With r²SCAN+U, we obtain for FrRa<sub>2</sub>Co<sub>2</sub>F<sub>9</sub> in R3m a ΔE<sub>f</sub> of -3.2 eV/atom.

Calculations on Ti<sub>2</sub>Te in P4/nmm with r²SCAN+D4 yield a ΔE<sub>f</sub> of -0.5 eV/atom.

Calculations on LiPdPb in P6<sub>3</sub>/mmc with DFT-r2SCAN yield a ΔE<sub>f</sub> of -0.4 eV/atom.

With DFT-r2SCAN, we obtain for ilmenite-type ZnSiO3 in R-3 a ΔE<sub>f</sub> of -2.4 eV/atom. When ZnSiO3 (phase not stated) is measured, the formation enthalpy is -1260 kJ/mol, or -2.612 eV/atom (298 K).

With DFT-r2SCAN, we obtain for Zr<sub>4</sub>Al<sub>2</sub>S in R-3m a ΔE<sub>f</sub> of -0.5 eV/atom.

With WC, we obtain for YHfPt<sub>6</sub> in P4/mmm (remark: doubtful: it includes the strain energy of another functional's geometry) a ΔE<sub>f</sub> of -1.1 eV/atom.

With DFT-r2SCAN, we obtain for TaCoIr in Pmmm (1 + 1 superlattice) a ΔE<sub>f</sub> of -0.4 eV/atom.

With OFR2, we obtain for Ru<sub>2</sub>RhAl<sub>3</sub> in Cmmm a ΔE<sub>f</sub> of -0.8 eV/atom.

Calculations on HfTa<sub>3</sub>Si<sub>2</sub> in Fmm2 with DFT-r2SCAN yield a ΔE<sub>f</sub> of -0.6 eV/atom.

Calculations on CoS in F-43m with WC yield a ΔE<sub>f</sub> of -0.4 eV/atom. In experiments on CoS (P63/mmc), the formation enthalpy is -80.8 kJ/mol (298 K).

With DFT-HSE06, we obtain for ordered Sc<sub>3</sub>Sn<sub>0.5</sub>Ge<sub>0.5</sub>Te<sub>2</sub> in C2/m (remark: doubtful: it includes the strain energy of another functional's geometry) a ΔE<sub>f</sub> of -1.2 eV/atom.

Calculations on K<sub>2</sub>ZnSiTe<sub>4</sub> in I-42m with DFT (LDA) yield a ΔE<sub>f</sub> of -0.6 eV/atom.

Calculations on KS<sub>8</sub> in I-4m2 with DFT (LDA) (remark: doubtful: it includes the strain energy of another functional's geometry) yield a ΔE<sub>f</sub> of -0.2 eV/atom.

With DFT-r2SCAN, we obtain for LuRuGe in Pnma a ΔE<sub>f</sub> of -0.8 eV/atom.

Calculations on SrMgIn<sub>2</sub> in Fm-3m with SOGGA11 yield a ΔE<sub>f</sub> of -0.3 eV/atom.

Calculations on BaAu2P4 in I4/mmm with BEEF-vdW yield a ΔE<sub>f</sub> of -0.3 eV/atom.

Calculations on GaVF<sub>4</sub> in C2/c with r²SCAN+U yield a ΔE<sub>f</sub> of -2.7 eV/atom.

Calculations on ordered ScMg<sub>0.75</sub>Zn<sub>0.25</sub> in P4/mmm with DFT-r2SCAN yield a ΔE<sub>f</sub> of -0.1 eV/atom.

Calculations on BeZn2CdTe4 in Pm with DFT-HSE06 yield a ΔE<sub>f</sub> of -0.6 eV/atom.

Calculations on Sn<sub>2</sub>Se<sub>3</sub> in R-3m with r²SCAN+rVV10 yield a ΔE<sub>f</sub> of -0.4 eV/atom.

With DFT-r2SCAN, we obtain for a random alloy of Ta<sub>3.75</sub>V<sub>1.25</sub>Ge<sub>3</sub> in I4/mcm a ΔE<sub>f</sub> of -0.4 eV/atom.

With DFT-PBEsol, we obtain for FeMo<sub>5</sub>Ge<sub>2</sub> in P-4m2 a ΔE<sub>f</sub> of -0.1 eV/atom.

With r²SCAN+rVV10, we obtain for ordered AlSb<sub>0.8</sub>P<sub>0.2</sub> in Cc a ΔE<sub>f</sub> of -0.3 eV/atom.

Calculations on WCoSi in Pnma with DFT-r2SCAN yield a ΔE<sub>f</sub> of -0.3 eV/atom.